With r2SCAN+rVV10, we obtain for amorphous silicon-carbon-hydrogen (21 at.% Si, 72 at.% C and 7 at.% H, 1.979 g/cc) (remark: a learned potential made the glass) a modulus of elasticity in tension of 145.155 GPa, a mean coordination number of 3.264, an average bond length of 1.682 Å, a formation energy of 0.468 eV/atom and a pressure (−Tr(σ)/3) of -1.925 GPa.